DFT results

formula  space group  case  theory  result
Hf2TiN3  I4/mmm  -  PBEsol  ρ0 × λ (∥ c) 18.02 10⁻¹⁶ Ω m²
Sr2AlRuO6  R-3m, rhombohedral  99Ru Mössbauer spectrum  r2SCAN  Ru isomer shift δ (vs. Ru metal) 0.06 mm/s; ruthenium nuclear quadrupole coupling e²Qq 0.01 mm/s; principal component of the electric field gradient at the ruthenium site 0.121 ×10²¹ V/m²; Ru quadrupolar asymmetry parameter ηQ 0.00